Q: What does PBE0 give for CsNaLiAlO3 (#40)?
A: The cell volume V is 406.8 Å³, the number of atoms in the cell is 28 and the volume per atom is 14.53 Å³.

Task: estimate the r²SCAN result for LiAlS2 (#122).
Answer: cell volume V 316.8 Å³ and number of formula units Z 4